Calculated properties

LaFeGa4 (Pmma, #51) by DFT (r2SCAN) -> K0 76 GPa
Y4Zn (C2/m, #12) by DFT (r2SCAN) -> number of electrons outside the atoms per formula unit 0.19
La2PtAl6Si4 (R-3m, #166), (10-11) slab, 3.6 Å thick film by DFT (r2SCAN) -> mean nearest-neighbour distance 2.523 Å, height difference between the highest and lowest nuclei in the film 4.637 Å, minimum atomic pair distance r_min 2.420 Å
ZrPtGe (F-43m, #216), -4.5% (001) biaxial strain by DFT (r2SCAN) -> crystallographic density Dx 10.54 g/cc, mean nearest-neighbour distance 2.644 Å, minimum distance from Pt to its nearest neighbors 2.644 Å, longest Pt bond length in the first coordination shell 2.644 Å, εzz (z normal to the (001) plane) 5.564 %
DyAgSe2 (P212121) by DFT (r2SCAN) -> single-crystal elastic constant C44 29.5 GPa, single-crystal elastic constant C55 28.5 GPa, single-crystal elastic constant C66 23.1 GPa
Pd3Au5 (Cmmm, #65) by DFT (r2SCAN) -> K0 165 GPa
amorphous As39Se61 by r2SCAN with HSE06's shift (remark: a learned potential made the glass) -> refractive index at a wavelength of 1550 nm 2.895
Ca2Au3AlGe4 (P-4m2, #115) by DFT (r2SCAN) -> density of states at the Fermi level 0.23 per eV per atom
Ca4PrO(BO3)3 (Cm, #8) by revPBE+D3 -> ΔHf -3.0 eV/atom
SrAl3CmO7 (Cmm2, #35) by DFT (r2SCAN) -> hull distance 3 meV atom⁻¹, E_coh 6.40 eV/atom, crystallographic density Dx 5.50 g/cc, M_tot 0.00 μB per formula unit, E_form (SOC) -3.375 eV/atom
Pb3TiO6 (C2/m), (110) surface by band alignment in G0W0 (on r2SCAN's bands) -> ionisation energy of the most stable surface (G₀W₀) 5.47 eV, E_vac − E_CBM (G_0W_0) 3.22 eV
YRuGa5 (P4/mmm) by DFT (r2SCAN) -> average QTAIM charge of Y 1.52 e, average QTAIM charge of Ru -0.98 e, average QTAIM charge of Ga -0.11 e